Simulation summary

r2SCAN+SOC gives CuAu-ordered Ga2SbAs (remark: The undoped crystal's own electrons and holes change the coefficient by 10 μV/K or more up to 10¹⁹ per cm³ at 600 K and up to 10¹⁹ at 900 K, and the second set's often at heavier doping and lower temperature too. Those values, of which some even have their sign reversed, hang on the gap, and on giving electrons and holes the same relaxation time. r2SCAN usually makes a gap too narrow. HSE06 gives these bands a gap of 0.47 eV) an undoped electrical conductivity over relaxation time at 300 K of 0.030 ×10¹⁸ per Ω m s, an undoped electrical conductivity over relaxation time at 600 K of 0.37 ×10¹⁸ per Ω m s and an undoped electrical conductivity over relaxation time at 900 K of 1.3 ×10¹⁸ per Ω m s.